DFT results

According to r²SCAN, orthorhombic Ni5PdGa2 (space group Pbam, No. 55) has a net magnetization of 0.23 μB per atom. According to r²SCAN+rVV10 with HSE06 band edges, lithium on the magnesium site (LiMg) in orthorhombic Ba2MgBi2 (space group Cmc21, No. 36) (at the allowed chemical potentials that minimize its formation energy) has a defect formation energy with EF halfway between the VBM and CBM of 0.24 eV. At the HSE level, an aluminum–calcium defect pair (AlHf–CaHf) in monoclinic HfO2 (space group P21/c, No. 14) (remark: the host may rearrange around Al_Hf–Ca_Hf(0); the host may rearrange around Ca_Hf(0)) shows an E_bind (positive if bound) for neutral defects of 1.18 eV. At the r²SCAN shifted to the HSE06 gap level, cubic MgZrRuSn (space group F-43m, No. 216) shows an α at 589 nm (direct transitions only) of 10 per μm and a limiting efficiency of a 0.5-micrometre-thick solar cell based on the direct absorption spectrum of 27.9 %. At the r²SCAN+rVV10 level, orthorhombic K2PdS2 (space group Immm, No. 71) shows a modulus of rigidity of 22 GPa and a Young's modulus E of 55 GPa. At the r²SCAN+rVV10 level, amorphous La90Zr10 oxynitride with 39% N (remark: a learned potential made the glass) shows an ε∞ of 5.56 and a static permittivity εs of 27.3. At the r²SCAN level, O on N's site next to Si on N's site in β-Si3N4 (space group P63/m) shows a (0/2+) thermodynamic transition level above the valence band edge of 1.86 eV, an acceptor ionization energy (1−/0) of 3.26 eV and a (2−/1−) thermodynamic transition level above the valence band edge of 3.78 eV. According to TASK, NaLiAgP (space group F-43m) has an electron effective mass m* of 0.16 m₀. At the r²SCAN+U level, monoclinic Co2O(PO4) (space group C2/c, No. 15) shows a net magnetization of 0.00 μB per atom. At the r²SCAN level, Y4Pd3Au (space group Pmm2) shows an interband imaginary permittivity ε″ at 3 eV of 7.2 and an interband imaginary permittivity ε″ at 5 eV of 6.4. According to r²SCAN, monoclinic Y3Mg7 (space group C2/m, No. 12) has an electronic DOS at the Fermi energy of 0.67 per eV per atom. At the r²SCAN with HSE06 band edges level, interstitial Lu in Lu2O3 (space group Ia-3) (remark: further charges may be stable) shows a PL FWHM (300 K, hole capture, initial charge +2) of 0.59 eV. At the r²SCAN level, Zr2Zn2In (space group Cmmm) shows a cell volume per atom of 18.9 Å^3/atom. According to r²SCAN+rVV10, trigonal Rb3H2I (space group P-3m1, No. 164) has a first-neighbor distance r(Rb–H) of 3.07 Å and a first-neighbor distance r(Rb–I) of 3.56 Å. At the r²SCAN+rVV10 level, InSiTe (space group R-3m) (at 300 K) shows an intragrain lattice thermal conductivity along a for a grain size of 100 nm of 11 W/(m·K), an intragranular κ_lat along the b axis (grain size 100 nm) of 11 W/(m·K) and a grain-interior phonon thermal conductivity parallel to c at 100 nm grain size of 1.1 W/(m·K). At the r²SCAN level, the monoclinic RbSbO2 (110) surface (space group C2/c, No. 15) (outermost layer Rb, subsurface O) shows an average surface stress (fxx + fyy)/2 (positive in tension) of 0.2 N/m. At the r²SCAN level, cubic SrPt3Rh4O12 (space group Im-3, No. 204) shows a N(EF) with SOC of 0.30 per eV per atom. According to optB88-vdW, monoclinic WSTe (space group Cm, No. 8) has a theoretical energy band gap of 0.21 eV. According to r²SCAN, monoclinic NbV3Pd8 (space group C2/m, No. 12) (with the lattice vectors of Ta3NbPd8) has a density of states within about 0.4 eV of the Fermi energy of 0.826 states/eV per atom, a spin polarization ratio near the Fermi energy of 21.16 % and a max. atomic spin moment ms of 1.709 Bohr magnetons. At the r²SCAN+rVV10 level, tetragonal ordered Rb0.5Na0.5MgAs (space group P4mm, No. 99) shows a Vzz(Rb) of -1.13 ×10²¹ V/m², an EFG asymmetry parameter η at the Rb site of 0.00, a Rb quadrupolar coupling magnitude of 3.64 MHz, a highest-frequency Rb NQR line of 1.82 MHz, a Vzz(Na) of 0.86 ×10²¹ V/m² and an EFG asymmetry parameter η at the Na site of 0.00. At the LDA level, U2Rh2Ga (space group P4/mbm) (remark: doubtful) shows a formation enthalpy of -0.30 eV atom⁻¹. At the TPSS level, monoclinic Be2Si2BiAs3 (space group C2, No. 5) shows an electron effective mass m* of 0.29 m₀. At the r²SCAN level, the (010) surface of BaNi2Ge2 (space group Pnma) (ending in half a plane of Ba over Ge) shows an average surface stress (fxx + fyy)/2 (positive in tension) of 0.6 N/m. According to PBE0, a fluorine–vacancy defect pair (FO–VAl) in alpha-Al2O3 (remark: the host may rearrange around F_O–v_Al(+1); v_Al can rearrange into a lower defect) has an E_bind (positive if bound) for F_{O}^{•} + V_{Al}^{×} → (F_{O}–V_{Al})^{•} of 1.17 eV. According to r²SCAN, monoclinic YAg3P2S8 (space group C2/c, No. 15) has a Bader volume averaged over Ag sites of 20.3 Å3, a Bader volume averaged over Y sites of 14.6 Å3, a Bader volume averaged over P sites of 10.2 Å3 and a Bader volume averaged over S sites of 27.0 Å3. At the r²SCAN+rVV10 level, hexagonal La(0001) deposited on Ti3Se4(10-10) shows a minimum atom–atom distance between film and substrate of 2.88 Å and a work function difference (La minus Ti3Se4) of -0.222 eV. At the r²SCAN level, V2SnC MAX phase (space group P63/mmc) shows a N(EF) with SOC of 0.56 per eV per atom. At the r²SCAN level, orthorhombic NaBaFe4As4 (space group Cmmm, No. 65) shows an incompressibility of 51 GPa. According to r²SCAN with spin–orbit coupling, conduction-band electrons in orthorhombic SrZrF6 (space group Cmme, No. 67) (remark: The electrons are so heavy that they may hop rather than move in bands, which the calculation assumes) has a maximum PF/τ at 300 K of 8.0 ×10¹⁰ W/(m K² s), a maximum PF/τ at 600 K of 9.0 ×10¹⁰ W/(m K² s) and a maximum PF/τ at 900 K of 8.7 ×10¹⁰ W/(m K² s). At the r²SCAN level, orthorhombic Na2RhH5 (space group Pnma, No. 62) shows a distance to the convex hull of 3 meV atom⁻¹, a cohesive energy of 2.77 eV atom⁻¹ and a mass density of 3.16 g/cm^3. According to r²SCAN, orthorhombic ordered BaIn0.25Ga0.75 (space group Pmm2, No. 25) has a maximum ρλ over the transport axes of 52.3 ×10⁻¹⁶ Ω m² and a spin polarization P of the electric current of -20 %. According to PBEsol with spin–orbit coupling, HfSiSe (space group P4/nmm) has a (1/ρ)(dρ/dT) at 300 K of 0.39 % per K, a specific electrical resistance at 77 K of 2.9 μΩ·cm, a 8 nm wire resistivity at 300 K along the best of three axes of 72 μΩ·cm, a 300 K current-weighted mean free path of conduction electrons of 22 nm, a Drude relaxation time at 300 K of 33 fs and an electronic part of the thermal conductivity at 300 K derived from the electrical resistivity via the W–F law of 31 W/(m·K).